Within DFT (PBEsol), GaAl2P3 (gallium aluminum phosphide) (#156) (at p = 0.5 GPa) (remark: without LO-TO splitting) is found to have a highest-frequency Γ mode without LO–TO splitting of 444 cm⁻¹. Within DFT (PBEsol), Ca4BaTe5 (I4/mmm) (on the lattice of Ca4PbTe5) (remark: without LO-TO splitting) is found to have a highest-frequency Γ mode without LO–TO splitting of 203 cm⁻¹. Within PET-MAD-S 1.6 (machine-learned potential), Ti2Mg (Cmcm) (on the lattice of Ti2In) (remark: without LO-TO splitting) is found to have a highest-frequency Γ mode without LO–TO splitting of 322 cm⁻¹. Within DFT (PBEsol), La6SbAs3Se2 (#5) (lattice fixed to that of Y6SbAs3Se2) (remark: without LO-TO splitting) is found to have a highest-frequency Γ mode without LO–TO splitting of 236 cm⁻¹. Ba3FeBi2O9 (barium iron bismuth oxide) (#164) was studied in PET-OMat-S (machine-learned potential) (remark: without LO-TO splitting), where its highest-frequency Γ mode without LO–TO splitting equals 605 cm⁻¹. Within rVV10, Ti2SiPTe2 (P-4m2) (on the lattice of Hf2SiPTe2) (remark: doubtful; without LO-TO splitting) is found to have a highest-frequency Γ mode without LO–TO splitting of 347 cm⁻¹. CsCa2TaO5 (Immm) was studied in r²SCAN+D3(BJ)-ATM (remark: without LO-TO splitting), where its highest-frequency Γ mode without LO–TO splitting equals 731 cm⁻¹. Rh7Al (Fm-3m) was studied in r2SCAN meta-GGA (remark: without LO-TO splitting), where its highest-frequency Γ mode without LO–TO splitting equals 278 cm⁻¹.